Simulation summary

| formula | space group | functional | result | measured |
|---|---|---|---|---|
| FeHo7I12 | #148 | r2SCAN+rVV10 | m_e* in the ab plane 7.3 m0; electron mass parallel to the c-axis 2.4 m0 | - |
| aluminum arsenite | #148 | r2SCAN+rVV10 | m_e* in the ab plane 1.2 m0; electron mass parallel to the c-axis 2.8 m0 | - |
| UPb3Na2Se6 | #12 | r2SCAN+rVV10 | conduction-band effective mass along b 7.5 m0; effective electron mass at 16° to the [101] direction 13 m0; effective electron mass at 15° to the [10−1] direction 28 m0 | - |
| CsCoBr3 | C2/m | r2SCAN+U+rVV10 | electron mass parallel to the c-axis 14 m0; conduction-band effective mass along b 29 m0 | - |
| Cs3BiBr6 | P42/m | r2SCAN+rVV10 | m_e* in the ab plane 1.5 m0; electron mass parallel to the c-axis 0.45 m0 | - |
| body-centered tetragonal zinc oxide | - | r2SCAN | m_e* in the ab plane 0.23 m0; electron mass parallel to the c-axis 0.20 m0 | ZnO (P63mc): electron mass = 0.28 m_e (single crystal, in the basal plane, bare mass, magnetic field parallel to c, cyclotron resonance); ZnO (hexagonal, P63mc): electron mass = 0.23 m_e (single crystal, 6.6e+17 carriers per cm³, along c) |
| Pb10O13B3I3 | #9 | r2SCAN | effective mass of electrons at an angle of 13° to the normal of the (100) plane 0.67 m0; electron mass transverse to that direction 0.45 m0 | - |
| HfCoCuS4 | #74 | r2SCAN | effective electron mass in the a direction 0.77 m0; conduction-band effective mass along b 0.79 m0; electron mass parallel to the c-axis 0.80 m0 | - |
| C20H30N4O10 | #2 | r2SCAN+rVV10 | effective mass of electrons at an angle of 20° to the normal of the (100) plane 8.5 m0; effective mass m_n* for electrons 9° away from the c axis 11 m0; m_e* at 9° from the (010) plane normal 26 m0 | - |
| SrCa2ZnF8 | P2/m | r2SCAN | electron mass 17° off the ab-plane normal 0.59 m0; electron effective mass in a direction tilted 17 degrees from the a axis 0.64 m0; conduction-band effective mass along b 0.65 m0 | - |
| TlNO3-II | P31 | r2SCAN | m_e* in the ab plane 5.3 m0; electron mass parallel to the c-axis 2.7 m0 | - |
| Ti2MnLi3Se6 | #2 | r2SCAN | effective electron mass at 12° to the [1−10] direction 0.86 m0; effective electron mass at 16° to the [11−1] direction 1.9 m0; effective electron mass at 12° to the [011] direction 6.9 m0 | - |
| SbAsO4 | #14 | r2SCAN | effective mass m_n* for electrons 17° away from the c axis 0.62 m0; conduction-band effective mass along b 0.78 m0; effective mass of electrons at an angle of 17° to the normal of the (100) plane 1.2 m0 | - |
| Sr3Ag2Fe2O5Se2 | I4/mmm | r2SCAN | m_e* in the ab plane 17 m0 | - |
| KLu(SeO4)2 | R-3 | r2SCAN | m_e* in the ab plane 0.57 m0; electron mass parallel to the c-axis 0.63 m0 | - |
| SrLi2SiSe4 | #121 | r2SCAN | m_e* in the ab plane 0.44 m0; electron mass parallel to the c-axis 0.37 m0 | - |
| Bi2Li8Po | #71 | r2SCAN | effective electron mass in the a direction 0.29 m0; electron mass parallel to the c-axis 0.33 m0; conduction-band effective mass along b 0.77 m0 | - |
| Li3Co3(PO4)4 | P1 | r2SCAN+U | effective mass of electrons at an angle of 15° to the normal of the (100) plane 12 m0; electron effective mass at 23° from the b axis 21 m0; electron mass 18° off the ab-plane normal 37 m0 | - |
| Bi2SnPbRb2 | #156 | r2SCAN+rVV10 | m_e* in the ab plane 0.34 m0; electron mass parallel to the c-axis 0.39 m0 | - |
| Cs2NaIrF6 | R-3m | r2SCAN | m_e* in the ab plane 7.0 m0; electron mass parallel to the c-axis 46 m0 | - |
| SnYCsBr6 | #149 | r2SCAN+rVV10 | m_e* in the ab plane 1.7 m0; electron mass parallel to the c-axis 3.8 m0 | - |
| Ni2TiMgSb2 | #122 | r2SCAN | m_e* in the ab plane 0.75 m0; electron mass parallel to the c-axis 8.3 m0 | - |
| HfCa2Se4 | #55 | r2SCAN+rVV10 | electron mass parallel to the c-axis 0.23 m0; effective electron mass in the a direction 1.4 m0; conduction-band effective mass along b 4.3 m0 | - |
| wurtzite beryllium sulfide | #186 | r2SCAN | m_e* in the ab plane 0.52 m0; electron mass parallel to the c-axis 0.30 m0 | - |